Simulation summary

According to HSE06+D3, rhombohedral BaK<sub>2</sub>Sb<sub>2</sub> [R-3m, No. 166] has a calculated E<sub>g</sub> of 0.34 eV.
At the DFT-r2SCAN level, monoclinic BiGd<sub>3</sub>O<sub>3</sub> [C2/m, No. 12] shows a m*<sub>h</sub>,b of 0.12 mₑ, a hole eff. mass (24° from ab-plane normal) of 3.2 mₑ and a m<sub>h</sub> at 24° to [100] of 8.8 mₑ.